Formula  Theory  Remark  Result
GeSe(100) (Pnma)/Li3Sb(110) (Fm-3m)  r²SCAN+rVV10  -  work of separation 0.60 J/m²; shortest distance across 2.60 Å; interface dipole 0.03 eV
MgBr2(0001) (P-3m1)/Bi2Te2Se(0001) (R-3m)  r²SCAN+rVV10  -  work of separation 0.185 J/m²; shortest distance across 3.77 Å; interface dipole -0.0625 eV
Fm-3m GeTe(100) on P63mc BeO(10-10)  r²SCAN+rVV10  -  work of separation 0.54 J/m²; shortest distance across 2.67 Å; interface dipole -0.07 eV
SrHg(100) (Pm-3m)/Zr5Al3C(10-10) (P6_3/mcm)  r²SCAN+rVV10  -  work of separation 2.23 J/m²; shortest distance across 2.67 Å; contact potential -0.80 eV
R-3m KBiS2(10-14) on P63/mmc MoSe2(0001)  r²SCAN+rVV10  -  work of separation 0.350 J/m²; shortest distance across 3.46 Å; interface dipole -0.315 eV
AlF3(01-12) (R-3c)/TcP3(100) (Pnma)  r²SCAN+rVV10  -  work of separation 0.898 J/m²; shortest distance across 2.24 Å; interface dipole 1.66 eV
AlF3(01-12) (R-3c)/CdAs2O6(10-10) (P-31m)  r²SCAN+rVV10  -  work of separation 1.34 J/m²; shortest distance across 1.87 Å; interface dipole 1.50 eV
GaP(110) (F-43m)/Sc2Se3(001) (Fddd)  r²SCAN+rVV10  -  work of separation 1.17 J/m²; shortest distance across 2.48 Å; interface dipole 0.477 eV
BaAgP(0001) (P6_3/mmc)/MgGeO3(110) (C2/c)  r²SCAN+rVV10  -  work of separation 0.555 J/m²; shortest distance across 2.78 Å; interface dipole -1.74 eV
GeSe(100) (Pnma)/Mg4Ta2O9(0001) (P-3c1)  r²SCAN+rVV10  -  work of separation 0.57 J/m²; shortest distance across 2.79 Å; interface dipole 0.20 eV
Cs2TeCl6(111) (Fm-3m)/SnS2(0001) (P-3m1)  r²SCAN+rVV10  -  work of separation 0.244 J/m²; shortest distance across 3.75 Å; interface dipole -0.188 eV
P63/mmc Mg(0001) on Fm-3m TiC(100), fit 2  r²SCAN+rVV10  -  work of separation 1.65 J/m²; shortest distance across 2.18 Å; contact potential -0.777 eV
Cs2PtC2(10-10) (P-3m1)/RbYS2(10-14) (R-3m)  r²SCAN+rVV10  -  work of separation 0.22 J/m²; shortest distance across 3.45 Å; interface dipole -0.80 eV
P6422 TaSi2(10-10) on Fm-3m HgF2(110)  r²SCAN+rVV10  this method failed a lab check: work of separation  work of separation 3.59 J/m²
Co2MnSn(111) (Fm-3m)/Ac2O3(0001) (P-3m1)  r²SCAN+rVV10  this method failed a lab check: work of separation  work of separation 2.31 J/m²
GaN(111)A (F-43m)/SiC(111)B (F-43m), lattice match 3  r²SCAN+rVV10  -  work of separation 7.27 J/m²; shortest distance across 1.88 Å